{"formula": "Al1 S3 Si1", "sg": "#162", "xc": "DFT-LDA", "hole eff. mass (directional harmonic avg.) [m_e]": 0.493}
{"formula": "Ga1 K1 Te2", "sg": "#66", "xc": "HSEsol", "remark": "doubtful", "hole eff. mass (directional harmonic avg.) [m_e]": 0.852}